At the HSEsol level, lithium aluminum iodide (I-4, #82) shows a computed VBM–CBM gap of 4.6 eV. At the r2SCAN level, LaHf2Zn9 (R-3m, #166) shows a ρλ along the worst axis of 15.6 ×10⁻¹⁶ Ω m² and a transport spin polarization Pt of -3 %. According to r²SCAN+rVV10, PbGaO2Cl (P21/m, #11) has a mean Bader basin volume V_Bader of Pb of 24.8 Å^3, a mean Bader basin volume V_Bader of Ga of 8.7 Å^3, a mean Bader basin volume V_Bader of O of 14.0 Å^3 and a mean Bader basin volume V_Bader of Cl of 30.5 Å^3. According to PBEsol, ordered BaSe0.25S0.5Te0.25 (Pmmm, #47) (+1.5% uniaxial strain along [001]) has a softest optical mode frequency at q = 0 (negative if unstable) of 38.28 cm^-1, a mean electronic dielectric constant ε∞ of 5.464 and a directionally averaged long-wavelength refractive index of 2.338. At the r²SCAN+rVV10 level, PrSmBr5 (P21/m, #11) shows a mh* along b of 3.7 mₑ and a [101] hole mass of 14 mₑ. At the r2SCAN level, PdAu3In3Sn3 (P3m1, #156) shows a N_4d(EF) of Pd in states/(eV·Pd atom) of 0.19, a N_5d(EF) of Au in states/(eV·Au atom) of 0.098, a N_5s(EF) of In in states/(eV·In atom) of 0.12, a N_5p(EF) of In in states/(eV·In atom) of 0.28, a N_5s(EF) of Sn in states/(eV·Sn atom) of 0.11 and a N_5p(EF) of Sn in states/(eV·Sn atom) of 0.36. At the MACE-MPA-0 (machine-learned potential) level, Ag4CoIr3Te8 (R-3m, #166) shows a K0 of 69 GPa. At the r2SCAN level, W2Mn21C6 (Fm-3m) shows a DOS(EF) of 0.41 per eV per atom.